First-principles data

r²SCAN+rVV10 gives CoAl(110)/NiGe(111) (MnP type) a work of separation of 3.01 J/m², a work of adhesion (at most twice the metal's surface energy) of 3.01 J/m², a contact angle of 83 degrees and a spacing of 2.02 Å.

r²SCAN+U gives W8SrO24 (space group I-42m, #121) a formation energy of -2.29 eV/atom.